Calculated properties

La3AgGeS7 [P63], at 300 K | r2SCAN | median group speed of heat-carrying modes in the direction of poorest heat conduction 1.7 km s⁻¹ | τ_median of heat carriers along the axis of smallest κ 16 ps
ZrSeS [P2_1/m] | r²SCAN+rVV10 | elastic stiffness C46 -3.2 GPa